First-principles data

Formula	Space group	Theory	Remark	Total magnetic moment per formula unit [μB]
tetragonal Co3 Mn4 Pd1	P4/mmm	r²SCAN	another spin order may be lower	17.27
Mn2VS3	R-3c	r2SCAN+rVV10	-	0.00
ZrMoCr4	P-3m1	GGA-PBE	-	0.00
monoclinic Fe3 Rb1 Te3	P21/m	r²SCAN	-	9.75
NaIr2B2	Fddd	r²SCAN	-	0.00
orthorhombic Cu3 Y2	Cmcm	r²SCAN	-	0.00
Th2B3C2	Cmmm	GGA-PBEsol	-	0.00
orthorhombic As2 Ni5 Sn1	Immm	r2SCAN+rVV10	-	0.00
orthorhombic As2 S3 Tm3	Amm2	r2SCAN+rVV10	4f moments left out	0.00
orthorhombic Ac2 In1 Ru1	Pmmn	r²SCAN	-	0.00
tetragonal Na1 Pd1 Te1	P4/nmm	r²SCAN	-	0.00
tetragonal Ba2 O6 Ru1 Sn1	P4/mmm	GGA-PBE	doubtful; another spin order may be lower	1.64
monoclinic In2 O1 Ti6	C2/m	r²SCAN	-	0.00
stannite CuMn2InSe4	-	B3LYP	-	0.00
MnUO4	Pbcn	r²SCAN	-	5.00
Yb2IrIn8	P4/mmm	r²SCAN	-	0.00
cubic Cs2 F6 In1 Sc1	Fm-3m	r2SCAN+rVV10	-	0.00
NdZnSbO	P4/nmm	r²SCAN	4f moments left out	0.00
monoclinic Ca4 Co3 Mg2 Rh1	C2	HISS	another spin order may be lower	5.63
trigonal Al1 F6 N1 O1 Zn1	P3	HSE06+D3	-	0.00
monoclinic Ga1 O8 V3	Cm	r2SCAN+U	-	2.00
tetragonal Cr3 Ti2 W1	P4/mmm	rev-vdW-DF2	another spin order may be lower	1.39
tetragonal Be1 La2 N2	I4/mmm	GGA-PBE	-	0.00
tetragonal Cu2 Hf1 Rh1	I4/mmm	r²SCAN	-	0.00
ThCuAsSe	P-3m1	r²SCAN	-	0.00
orthorhombic Fe1 Ge1 Ti1	Pnma	r²SCAN	-	2.03
orthorhombic Ge1 Mn2	Pnma	r²SCAN	-	0.00
Y2Ag3Cd3	R3m	r2SCAN+rVV10	-	0.00
trigonal Hf1 In1 O6 Ta1	P312	HSE	-	0.00
RbZnAs	P63/mmc	GGA-PBE	-	0.00
monoclinic Hf1 Ta2 W4	C2/m	r²SCAN	-	0.00
orthorhombic Be1 Ca1 O5 Sm2	P212121	HSE	4f moments left out	0.00